Ni4CuAgAl2 (Cmmm)
functional: r2SCAN meta-GGA
mean interatomic distance between silver and its 12 nearest neighbouring atoms: 2.612 Å